Calculated properties

KRh2P2 [I4/mmm] by r2SCAN+rVV10 -> volume of the conventional unit cell 196.3 Å³, number of atoms in the cell 10
orthorhombic PtSnO₄ [No. 65] by r2SCAN+D3(BJ)-ATM -> volume of the conventional unit cell 137.4 Å³, number of atoms in the cell 12, volume per atom 11.45 Å³
orthorhombic Zn₆S₅Se [No. 21] by PET-OMat-S+D3(BJ) (machine-learned potential) -> volume of the conventional unit cell (Z = 2) 479.2 Å³
orthorhombic Al₄NPAs₂ [No. 38] by HSE06 -> volume of the conventional unit cell 297.1 Å³, number of formula units Z 2